First-principles data

Compound  Space group  Functional  Result
GeSi4C5  Imm2  PET-OMAD-S (machine-learned potential)  cell volume 212.8 Å³; number of formula units Z 2; volume per atom 10.64 Å³
hexagonal intermetallic BaHgIn  #194  r²SCAN  cell volume (Z = 2) 197.5 Å³; volume per atom 32.91 Å³
YAsO  P4/nmm  r²SCAN+rVV10  cell volume (6 atoms) 95.40 Å³
spinel Sc2CdS4  -  AM05  cell volume (Z = 8) 1222 Å³
W6SeS3  Amm2  r²SCAN+rVV10  cell volume 339.1 Å³; number of formula units Z 2
orthorhombic titanium vanadium oxide (Ti2VO6)  #46  r²SCAN+U  cell volume 409.3 Å³; number of atoms in the cell 36
tetragonal cadmium manganese telluride (Cd4MnTe5)  #82  r²SCAN+rVV10  cell volume 677.2 Å³; number of formula units Z 2
monoclinic copper indium aluminum oxide (Cu2InAlO4)  #10  WC  cell volume 93.67 Å³; number of formula units Z 1; volume per atom 11.71 Å³